Compound & Symmetry & Theory & Unit cell volume [Å³] & Number of atoms in the cell \\
\hline
NiAs-type VP & P63/mmc & LDA & 50.62 & 4 \\